formula	space group	case	method	result
tetragonal PdLaSi	I4₁md	Gd_{La}, doped with 25% gadolinium	PBEsol	density of states within about 0.4 eV of the Fermi energy 0.711 states/eV per atom; spin polarization near the Fermi level -5.00 %; total spin magnetic moment of the cell 7.079 μ_B; highest spin moment of any atom 7.007 μ_B
tetragonal WSe₂O	P4/mmm	-	HSE06	density of states within about 0.4 eV of the Fermi energy 0.274 states/eV per atom
rhombohedral NiIrSr₂	R3m	Srᵢ×, 28 atoms/cell	BEEF-vdW	density of states within about 0.4 eV of the Fermi energy 1.075 states/eV per atom
cubic Zr	Fm3̄m	-	LDA	density of states within about 0.4 eV of the Fermi energy 1.499 states/eV per atom
hexagonal TaMo₂TiS₈	P6̄m2	+0.8% axial strain in the [11̄00] direction	rev-vdW-DF2	density of states within about 0.4 eV of the Fermi energy 0.315 states/eV per atom; strain energy per atom 0.537 meV/atom; σ (uniaxial, tension positive) 1.369 GPa
tetragonal Mo₃Nb₂Ti	P4/mmm	Hf_{Nb}, substituted fraction x = 1/8	PBEsol	density of states within about 0.4 eV of the Fermi energy 1.070 states/eV per atom
monoclinic SnVTeS₂Se	Cm	using the NbSnTeS₂Se cell parameters	rVV10	density of states within about 0.4 eV of the Fermi energy 0.604 states/eV per atom; spin polarization near the Fermi level 25.30 %; highest spin moment of any atom 0.896 μ_B
Hf6PdIn2	P-62m	neutral Hf interstitial, 27-atom cell	HSEsol	density of states within about 0.4 eV of the Fermi energy 0.635 states/eV per atom